Al5GaAs4Sb2 (P1); PET-OMat-S+D3(BJ) (machine-learned potential); volume of the conventional unit cell (Z = 1): 297.2 Å³
Br1 I2 La1 (Cmcm); MACE-MPA-0+D3(BJ) (machine-learned potential); volume of the conventional unit cell (Z = 4): 591.1 Å³
Li1 P1 Zn1 (P63mc); PET-OMat-S (machine-learned potential); cell volume: 92.10 Å³; number of atoms in the cell: 6
Nb1 O5 Ta3 (Cm); MACE-MPA-0 (machine-learned potential) (remark: doubtful: it relaxed to a cell whose proportions differ from the given one's by over 8%); volume of the unit cell: 215.1 Å³; number of atoms in the cell: 18
Al2 As1 P1 (P3m1); GGA-PBEsol; unit-cell volume: 86.61 Å³; number of formula units Z: 1
Mn3 V1 (Pm-3m); MS-B86bl; cell volume (4 atoms): 44.75 Å³; volume per atom: 11.19 Å³
Sc6IrCu2 (Immm); r²SCAN; unit-cell volume: 699.5 Å³; number of formula units Z: 4; volume per atom: 19.43 Å³
Na1 Pa9 (C2/m); r²SCAN; cell volume (Z = 4): 1005 Å³
Cl1 I1 Zr1 (Pnma); HSEsol; unit cell volume: 666.5 Å³; number of formula units Z: 8
Mg1 S2 Zn1 (Pnma); HSE; volume of the unit cell: 322.8 Å³; number of formula units Z: 4
Cs2 Pd1 S1 (P63/mmc); r²SCAN; volume of the conventional unit cell (24 atoms): 848.6 Å³
Mg1 Se2 (C2/m); optPBE-vdW (remark: doubtful: it relaxed to a cell whose proportions differ from the given one's by over 8%); unit cell volume (6 atoms): 153.0 Å³
Ag1 Ga1 Se2 (P-4m2); r²SCAN; unit-cell volume: 99.32 Å³; number of atoms in the cell: 4
Al2 As3 Ga2 Sb1 (Fmm2); r²SCAN; volume of the conventional unit cell: 777.8 Å³; number of atoms in the cell: 32
Ba1 Ca1 Hf2 O6 (Fm-3m); GGA-PBEsol; unit cell volume: 553.9 Å³; number of atoms in the cell: 40; volume per atom: 13.85 Å³
anti-CdI2-type Ti2O; PET-MAD-S 1.6 (machine-learned potential); cell volume: 36.46 Å³; number of formula units Z: 1